DFT results

| Formula | Symmetry | Theory | Net moment [μB per atom] |
|---|---|---|---|
| AgNiO2 | C2/c | HSE12 | 0.25 |
| Cu2HgI5 | P1 | r²SCAN+U+rVV10 | 0.00 |
| MgMn2SbN | P4/mmm | r²SCAN | 0.00 |
| tetragonal GaNbSi | I4₁/amd, #141 | r²SCAN+D4 | 0.00 |